Q: What does r²SCAN+rVV10 give for Ba3BiN (P63/mmc)?
A: The magnetic moment is 0.00 μB/formula unit.

Q: What does HSE06 hybrid DFT give for sodium iron trifluoride (No. 63) (remark: other calculations of this phase find no net moment)?
A: The total spin moment per formula unit is 4.0 μB.

Task: estimate the r2SCAN meta-GGA result for the Lu-Ni compound LuNi5 (No. 191).
Answer: net magnetic moment 1.84 μB per formula unit

Task: estimate the r2SCAN meta-GGA result for WMoCo6 (P-6m2).
Answer: net magnetic moment 0.00 μB/formula unit

Task: estimate the r2SCAN meta-GGA result for Sc3MgN (Pm-3m).
Answer: total spin moment 0.00 μB/formula unit

Task: estimate the BEEF-vdW result for the barium ruthenium cadmium oxide Ba2RuCdO6 (No. 225).
Answer: magnetic moment 2.0 μB/formula unit

Q: What does SOGGA give for the Pt-Ni compound PtNi3 (No. 166)?
A: The net magnetic moment is 2.32 μB/formula unit.

Q: What does r²SCAN+U give for ZnMn4Fe2O7 (C2)?
A: The total spin moment is 0.00 μB/formula unit.

Task: estimate the r2SCAN meta-GGA result for the lanthanum hafnium nitride La3Hf4N3 (No. 146).
Answer: net moment per formula unit 0.00 μB

Q: What does vdW-DF-cx give for the indium telluride In7Te (No. 65)?
A: The total spin moment is 0.00 μB/formula unit.

Task: estimate the DFT (PBE) result for the Ta-Ir compound TaIr (No. 51).
Answer: net moment 0.00 μB/formula unit

Task: estimate the DFT (PBEsol) result for the titanium niobium boride Ti2Nb5B (No. 63).
Answer: total spin moment 0.00 μB/formula unit

Task: estimate the r2SCAN meta-GGA result for the W-Co-Rh compound W2Co5Rh (No. 38).
Answer: magnetic moment 0.00 μB per formula unit

Task: estimate the HSE06 hybrid DFT result for RbCaVCl6 (P312) (remark: another spin order may be lower).
Answer: total spin moment per formula unit 2.00 μB

Q: What does r2SCAN meta-GGA give for yttrium(III) oxide (No. 167)?
A: The total spin moment is 0.00 μB/formula unit.

Q: What does BLYP give for the Co-Pt compound CoPt4 (No. 87)?
A: The net magnetic moment is 2.91 μB/formula unit.